Calculated properties

| Compound | Symmetry | Case | Functional | Result |
|---|---|---|---|---|
| PtCu15Zn4 | P4/mmm | - | r2SCAN | shortest Cu–Zn bond length 2.54 angstrom; closest Cu–Cu contact distance 2.55 angstrom; shortest Pt–Cu bond length 2.58 angstrom |
| W2IrPt | P2/m, No. 10 | 4 + 4 superlattice | PBEsol | DOS near EF (about ±0.4 eV) 0.553 states/eV per atom |
| K3V5O14 | P31m, No. 157 | electrons | HSE06 + spin-orbit coupling | S (300 K, doping 1e+18 cm⁻³) -680 uV/K; S (300 K, doping 1e+19 cm⁻³) -482 uV/K; S (300 K, doping 1e+20 cm⁻³) -287 uV/K; S (300 K, doping 1e+21 cm⁻³) -108 uV/K |
| BaMg2PtSi | I4mm | neutral Mg vacancy, 25-atom cell, from the pure elements | r2SCAN | defect formation energy 1.92 eV |
| Ga4Sb3As | I-42m | - | r2SCAN+rVV10 | LTC in the direction of easiest heat flow at 300 K from the phonon Boltzmann equation at the r2SCAN level 22.94 W/m-K |
| Cu2NpCl6 | P21/c | - | r2SCAN+U+rVV10 | E above hull 0.0 meV per atom; density 4.43 g/cm3; ΔHf (incl. SOC) -1.496 eV/atom |
| Zn2PdF8 | C2/m, No. 12 | - | r2SCAN | elastic constant C46 -4.9 GPa |
| SbTeCl | P63mc, No. 186 | - | r2SCAN+rVV10 | formation energy per atom -0.56 eV/atom |